Compound	Space group	Method	Unit cell volume (32 atoms) [Å³]
AgHfPO5	C2/c	DFT (r2SCAN)	419.5